Computed values

DFT-r2SCAN predicts that Sr2CaPt4Sn3 [P-4m2] has a maximum ρλ over the transport axes of 32.7 ×10⁻¹⁶ Ω m².